Simulation summary

According to r2SCAN, Cu2ZnSiSe4 [I-42m] has a molar heat capacity at constant volume at 50 K of 64.0 J/(mol K), a molar heat capacity at constant volume at 100 K of 125.6 J/(mol K), a molar heat capacity at constant volume at 200 K of 172.0 J/(mol K), a molar heat capacity at constant volume at 298 K of 185.6 J/(mol K), a molar heat capacity at constant volume at 600 K of 196.0 J/(mol K) and a molar heat capacity at constant volume at 1000 K of 198.4 J/(mol K). At the r2SCAN+rVV10 level, rhombohedral GdI [R-3m] shows an energy above the convex hull of 29 meV/atom, a cohesive energy of 3.99 eV atom⁻¹, a density of states at the Fermi level of 0.20 per eV per atom, an unrenormalized Sommerfeld coefficient γ_0 of 0.92 mJ/(mol K²), a mass density of 6.56 g cm⁻³ and a SOC-corrected formation energy of -1.110 eV atom⁻¹. According to PET-OMAD-S (machine-learned potential), Ti4Ir3PtGe4 [P-43m] has an average linear thermal expansion coefficient at 300 K of 8.357 ppm/K, a Gruneisen gamma at 300 K of 1.729, a molar heat capacity at constant pressure and 300 K of 285.2 J/(mol K) and an entropy at 298.15 K of 401.6 J/(mol K). At the r2SCAN+rVV10, harmonic level, cubic Al5Se8 [F-43m] shows an upper bound over lower bound of the lowest forbidden phonon frequency range (DFT-r2SCAN, 1 if there is none) of 1.06, a r2SCAN ZPE of 34.6 meV/atom and a r²SCAN-calculated S_vib at 298 K of 413 J/(mol K). At the r2SCAN+rVV10 level, CeAmPo6 [Amm2] shows a cohesive energy of 3.56 eV atom⁻¹, a density of states at the Fermi level of 0.62 per eV per atom, an unrenormalized Sommerfeld coefficient γ_0 of 11.68 mJ/(mol K²), a mass density of 9.90 g cm⁻³ and a SOC-corrected formation energy of -0.777 eV atom⁻¹. At the r2SCAN level, La3Mg3PdPt2 [P-62m] shows an energy above the convex hull of 0.0 meV/atom, a cohesive energy of 4.46 eV atom⁻¹, a density of states at the Fermi level of 0.75 per eV per atom, an unrenormalized Sommerfeld coefficient γ_0 of 15.93 mJ/(mol K²), a mass density of 7.67 g cm⁻³ and a SOC-corrected formation energy of -0.851 eV atom⁻¹. According to r2SCAN, Y2Ir3AuGe4 [P-4m2] has an energy above the convex hull of 77 meV/atom, a cohesive energy of 5.56 eV atom⁻¹, a density of states at the Fermi level of 0.45 per eV per atom, an unrenormalized Sommerfeld coefficient γ_0 of 10.7 mJ/(mol K²), a mass density of 11.31 g cm⁻³ and a SOC-corrected formation energy of -0.707 eV atom⁻¹. According to PBEsol, CaO [P63/mmc] has an entropy at 298.15 K of 40.26 J/(mol K). Experiment gives CaO (rock-salt, Fm-3m) a standard entropy of 40 J/(mol K) (298 K). At the r2SCAN level, CaRhIrSi2 [I-4m2] shows an energy above the convex hull of 0.0 meV/atom, a cohesive energy of 5.84 eV atom⁻¹, a density of states at the Fermi level of 0.26 per eV per atom, an unrenormalized Sommerfeld coefficient γ_0 of 3.05 mJ/(mol K²), a mass density of 7.81 g cm⁻³ and a SOC-corrected formation energy of -1.030 eV atom⁻¹. According to r2SCAN, orthorhombic Nb4B3C2 [Cmcm] has a molar heat capacity at constant volume at 50 K of 13.5 J/(mol K), a molar heat capacity at constant volume at 100 K of 53.1 J/(mol K), a molar heat capacity at constant volume at 200 K of 116.1 J/(mol K), a molar heat capacity at constant volume at 298 K of 156.6 J/(mol K), a molar heat capacity at constant volume at 600 K of 202.5 J/(mol K) and a molar heat capacity at constant volume at 1000 K of 216.0 J/(mol K). At the r2SCAN+rVV10 level, a-Si45C22N11H22 (at.%, density 2.372 g/cm³) (remark: a learned potential made the glass) shows a vibrational entropy at 300 K of 1.27 k_B per atom and a zero-point energy per atom of 125 meV/atom. According to r2SCAN, La2Y2In [R-3m] has an energy above the convex hull of 84 meV/atom, a cohesive energy of 3.92 eV atom⁻¹, a density of states at the Fermi level of 0.90 per eV per atom, an unrenormalized Sommerfeld coefficient γ_0 of 10.60 mJ/(mol K²) and a mass density of 5.67 g cm⁻³. According to r2SCAN, trigonal TiMoP2 [P-3m1] has an energy above the convex hull of 92 meV/atom, a cohesive energy of 5.19 eV atom⁻¹, a density of states at the Fermi level of 0.45 per eV per atom, an unrenormalized Sommerfeld coefficient γ_0 of 4.24 mJ/(mol K²) and a mass density of 5.78 g cm⁻³. According to r2SCAN, Heusler Ru2MnSi [Fm-3m] has a molar heat capacity at constant volume at 50 K of 12.0 J/(mol K), a molar heat capacity at constant volume at 100 K of 45.2 J/(mol K), a molar heat capacity at constant volume at 200 K of 78.8 J/(mol K), a molar heat capacity at constant volume at 298 K of 89.2 J/(mol K), a molar heat capacity at constant volume at 600 K of 97.2 J/(mol K) and a molar heat capacity at constant volume at 1000 K of 98.8 J/(mol K). According to r2SCAN+U, trigonal BaCoRuO6 [P312] has a phonon entropy S_ph(50 K) of 18.9 J/(mol K), a phonon entropy S_ph(100 K) of 53.1 J/(mol K), a phonon entropy S_ph(200 K) of 119.7 J/(mol K), a phonon entropy S_ph(298 K) of 179.1 J/(mol K), a phonon entropy S_ph(600 K) of 312.3 J/(mol K) and a phonon entropy S_ph(1000 K) of 421.2 J/(mol K). At the r2SCAN level, LaCuAs2 [P4/nmm] shows an energy above the convex hull of 6 meV/atom, a cohesive energy of 4.38 eV atom⁻¹, a density of states at the Fermi level of 0.23 per eV per atom, an unrenormalized Sommerfeld coefficient γ_0 of 2.16 mJ/(mol K²) and a mass density of 7.00 g cm⁻³. At the r2SCAN+rVV10 level, tetragonal Ca4Se3S [P4/mmm] shows a molar heat capacity at constant volume at 50 K of 50.4 J/(mol K), a molar heat capacity at constant volume at 100 K of 126.4 J/(mol K), a molar heat capacity at constant volume at 200 K of 176.0 J/(mol K), a molar heat capacity at constant volume at 298 K of 188.0 J/(mol K), a molar heat capacity at constant volume at 600 K of 196.8 J/(mol K) and a molar heat capacity at constant volume at 1000 K of 198.4 J/(mol K). At the r2SCAN+rVV10 level, rhombohedral Y2TeSe [R3m] shows an energy above the convex hull of 15 meV/atom, a cohesive energy of 5.31 eV atom⁻¹, a density of states at the Fermi level of 0.10 per eV per atom, an unrenormalized Sommerfeld coefficient γ_0 of 0.92 mJ/(mol K²), a mass density of 6.08 g cm⁻³ and a SOC-corrected formation energy of -1.830 eV atom⁻¹. At the PBEsol+DMFT level, orthorhombic Co5PdAl6 [Cmmm] (uniaxial strain ∥ [010]: +1.5%) shows an electronic specific-heat coefficient γ of 31.28 mJ/(mol K²). According to r2SCAN, tetragonal HfNb2 [I4/mmm] has an energy above the convex hull of 42 meV/atom, a cohesive energy of 6.37 eV atom⁻¹, a density of states at the Fermi level of 1.33 per eV per atom, an unrenormalized Sommerfeld coefficient γ_0 of 9.42 mJ/(mol K²), a mass density of 10.38 g cm⁻³ and a SOC-corrected formation energy of 0.038 eV atom⁻¹. According to PET-OMat, harmonic, on a structure that the potential relaxed and DFT didn't, trigonal TiCoNi2Sb4 [P-3m1] has an edge ratio ν_high/ν_low of the lowest-lying vibrational band gap predicted by an ML potential (1 for a gapless spectrum) of 1.05, a zero-point energy from a machine-learned potential of 28.8 meV/atom and a vibrational entropy at 298 K from a machine-learning potential of 279.2 J/(mol K). According to r2SCAN, orthorhombic BaRh5Si3 [Cmcm] has an energy above the convex hull of 94 meV/atom, a cohesive energy of 5.55 eV atom⁻¹, a density of states at the Fermi level of 0.81 per eV per atom, an unrenormalized Sommerfeld coefficient γ_0 of 17.28 mJ/(mol K²) and a mass density of 8.01 g cm⁻³. At the r2SCAN level, orthorhombic RuSi2 [Cmce] shows a molar heat capacity at constant volume at 50 K of 4.8 J/(mol K), a molar heat capacity at constant volume at 100 K of 22.8 J/(mol K), a molar heat capacity at constant volume at 200 K of 51.0 J/(mol K), a molar heat capacity at constant volume at 298 K of 62.1 J/(mol K), a molar heat capacity at constant volume at 600 K of 71.4 J/(mol K) and a molar heat capacity at constant volume at 1000 K of 73.5 J/(mol K). At the r2SCAN level, hexagonal Y3Mg3Pd2Ga [P-62m] shows an energy above the convex hull of 60 meV/atom, a cohesive energy of 3.77 eV atom⁻¹, a density of states at the Fermi level of 0.77 per eV per atom, an unrenormalized Sommerfeld coefficient γ_0 of 16.29 mJ/(mol K²) and a mass density of 5.22 g cm⁻³.